First-principles data

CaLaIn (space group P3m1) | DFT-r2SCAN | states at the Fermi level: 0.13 per eV per atom
YIr3B (space group Pm-3m) | DFT-r2SCAN | states at the Fermi level: 0.47 per eV per atom